Simulation summary

According to DFT (PBEsol), tetragonal Cu1 O4 Sr2 Zn1 [P4/mmm] has a calculated band gap of 0.0 eV. At the hybrid DFT (HSE06) level, the (110) face of cubic Ir2 Zn1 Zr1 [Fm-3m] (4.4 Å thick film) shows a calculated band gap of 0.0 eV.